At the r²SCAN+rVV10 level, BaPb2(CO3)2F2 in R-3m shows a linear pressure coefficient of Eg of -16.7 meV/GPa, a calculated V(dE_g/dV) of 0.91 eV, a calculated direct band gap deformation potential ∂Eg,dir/∂ln V of 1.20 eV and a bulk modulus B of 54.4 GPa.
At the r²SCAN+rVV10 level, K2HgO2(001)/SrAl4O7(110) shows an interfacial work of separation of 1.22 J/m^2, a minimum atom–atom distance between film and substrate of 1.76 Å and an interface dipole potential step ΔV of -2.57 eV.
According to r²SCAN, LaAlS3 in Pna2_1 has an energy above the hull (EAH) of 2 meV/atom, a cohesive energy per atom of 5.20 eV atom⁻¹ and a calculated density of 3.73 g/cc.
According to r²SCAN, Zr5VRu4 in P4/mmm has a Zr 4d partial density of states at the Fermi level per eV per Zr atom of 0.31, a V 3d partial density of states at the Fermi level per eV per V atom of 0.39 and a Ru 4d partial density of states at the Fermi level per eV per Ru atom of 0.18.